## Zr2N [P42/mnm], neutral N vacancy defect
r2SCAN with the RPA's correction results
nitrogen vacancy energy E_vac with the random-phase approximation (RPA) correction: 4.07 eV